First-principles data

1. CsRbNaAlH6 [F-43m]: DFT (LDA) cell volume V 552.7 Å³, number of atoms in the cell 40, volume per atom 13.82 Å³
2. Au4Cu [I4/mmm]: r2SCAN+D4 cell volume V (Z = 2) 161.5 Å³, volume per atom 16.15 Å³
3. AgTaSeS2 [Cmcm]: DFT-PBEsol cell volume V (20 atoms) 385.2 Å³
4. Cs2TaBr6 [Fm-3m]: DFT-HSE06 cell volume V (Z = 4) 1328 Å³